According to the study of a defect (r2SCAN, along one configuration coordinate), substitutional Nb on the W site (Nb_W) in monoclinic CsLaW2O8 (C2/c) has a total Huang-Rhys (HR) factor of the defect centre of 16.6 and a room-temperature spectral width of the acceptor emission of 0.586 eV.
At the the study of a defect (r2SCAN, along one configuration coordinate) level, substitutional Na on the Ca site (Na_Ca) in tetragonal Ca2LaAgF8 (I4/mmm) shows a total Huang-Rhys (HR) factor of the defect centre of 38.1 and a room-temperature spectral width of the acceptor emission of 0.783 eV.